Computed values

With PBE, we obtain for RuMo [R-3m, no. 166] (same cell size and shape as RuNi) a resistivity times mean free path, ρλ (in the basal plane) of 3.297 10⁻¹⁶ Ω m² and a resistivity times mean free path, ρλ (along c) of 5.026 10⁻¹⁶ Ω m².
With r2SCAN, we obtain for Cs2NiAs2 [Cmcm, no. 63] a density of 4.87 g/cm³, an energy above competing phases of -44 meV/atom and a cohesive energy of 2.90 eV/atom.